DFT results

Q: What does r²SCAN shifted to the HSE06 gap give for SrSF (C2/m)?
A: The refractive index at long wavelengths is 1.89, the electronic permittivity is 3.59, the refractive index at 589 nm is 1.94, the birefringence at long wavelengths is 0.194, the birefringence at 589 nm is 0.211 and the Abbe number is 30.

Task: estimate the r2SCAN meta-GGA result for VLiRb2O4 (Cmc21, no. 36).
Answer: mean phonon frequency (Rb) 80 cm-1, mean phonon frequency (Li) 445 cm-1, mean phonon frequency (V) 419 cm-1 and mean phonon frequency (O) 399 cm-1

Task: estimate the SevenNet-0 (machine-learned potential) result for Ga4GeBi2Se (I-42m, no. 121).
Answer: energy of formation -0.1 eV/atom

Task: estimate the r²SCAN+U+rVV10 result for C2H6MnO6 (P21/c).
Answer: calculated least direct gap 3.81 eV

Q: What does r2SCAN meta-GGA give for Ba2HoTaO6 (Fm-3m)?
A: The nearest neighbours (Ta–O) is 1.99 Å, the nearest neighbours (Ho–O) is 2.22 Å and the nearest neighbours (Ba–O) is 2.99 Å.

Q: What does r2SCAN meta-GGA give for PdTi4 (I4/mmm, no. 139)?
A: The energy of formation is -0.2 eV/atom.

Task: estimate the r²SCAN+U result for the (100) surface of Ni2Ge3O8 (C2/m) (ending in Ni over 2 O, from the bulk band edges).
Answer: surface ionization energy 5.8 eV

Task: estimate the r2SCAN meta-GGA result for In15Ag16HoSe16S16(10-1) (C2, no. 5).
Answer: surface energy 0.6 J/m2

Task: estimate the r2SCAN meta-GGA result for Cu2CoMgB (P4/mmm, no. 123).
Answer: elastic constant C33 347.7 GPa, elastic constant C44 35.51 GPa, Poisson's ratio (Hill average) 0.325, longitudinal speed of sound in a polycrystal 5.949 km/s, transverse speed of sound in a polycrystal 3.031 km/s and elastic Debye temperature 443.9 K

Q: What does HSE06 hybrid DFT give for V2YbGdO8 (I-4m2, no. 119)?
A: The calculated band gap is 4.5 eV.

Task: estimate the r2SCAN meta-GGA result for RhCo5Ti6 (Immm, no. 71).
Answer: shear modulus 84.9 GPa, Young's modulus 218 GPa, Poisson ratio 0.28, density 6.96 g/cm³, hydrostatic bulk modulus 168 GPa and universal anisotropy index 0.01

Task: estimate the r2SCAN meta-GGA result for La2B8O15 (P2/c).
Answer: volume 9 Å³/atom